Simulation summary

| formula | space group | case | functional | E_form (EF at midgap) [eV] |
|---|---|---|---|---|
| Sr4SbAsO | I4mm | antisite Sb on the As sublattice (SbAs), in the growth that favours it most | r²SCAN+rVV10 with HSE06 band edges | 0.09 |
| BaSbO2Cl | Cmcm | Cl monovacancy (VCl), in the growth that favours it most | r²SCAN with HSE06 band edges | 1.07 |